* C16H32CuN14O6 (P-1): r²SCAN+rVV10 mean Bader basin volume (Cu) 10.5 Å³, mean Bader basin volume (C) 7.5 Å³, mean Bader basin volume (O) 18.7 Å³, mean Bader basin volume (N) 12.5 Å³, mean Bader basin volume (H) 5.0 Å³